First-principles data

Q: What does PBE+D3(BJ) give for AuGaSeTe (P-3m1)?
A: The cell volume V (8 atoms) is 197.2 Å³.

Task: estimate the SevenNet-0 (machine-learned potential) result for ceria (CeO2) (Fm-3m).
Answer: cell volume V 163.2 Å³, number of formula units Z 4 and volume per atom 13.60 Å³

Q: What does r²SCAN+rVV10 give for NiHfSe4 (P2)?
A: The cell volume V is 648.9 Å³ and the number of formula units Z is 5.

Q: What does r²SCAN give for ScNb2B4 (Immm)?
A: The cell volume V (14 atoms) is 150.4 Å³.